With r²SCAN+rVV10, we obtain for BiKRb₂ in No. 194 a volume of 48 Å³/atom. With DFT-PBE, we obtain for zinc-blende AlP in F-43m (-2% uniaxial strain along [001]) a hole mass (harmonic mean over directions) of 0.344 m_e, an energy relative to the unstrained cell of 2.212 meV/atom and a uniaxial stress, positive in tension of -1.622 GPa.